| Crystal | Space group | Case | Functional | Bandgap of the input band structure (HSE06 with spin-orbit coupling, negative if the bands overlap) [eV] |
|---|---|---|---|---|
| K3SbSe3 | No. 198 | temperature: 600, bands: hse06, doping: 21 | r2SCAN's bands fitted to HSE06's (with spin-orbit coupling) | 2.99 |